Pb$_{2}$Pd$_{2}$Y in I4/mmm, no. 139 by LAK (remark: doubtful: it relaxed to a cell whose proportions differ from the given one's by over 8%) => volume of the unit cell (10 atoms) 253.2 Å³, volume per atom 25.32 Å³
vacancy-ordered double perovskite SnCs$_{2}$Br$_{6}$ by PBEsol => volume of the unit cell (Z = 4) 1261 Å³
RuSnAs$_{2}$ in R3m, no. 160 by PBEsol => volume of the unit cell (hexagonal axes) 283.8 Å³, number of formula units Z 3
SnGe2SiS8 in P-4 by MACE-MPA-0+D3(BJ) (machine-learned potential) => volume of the unit cell (12 atoms) 282.5 Å³, volume per atom 23.55 Å³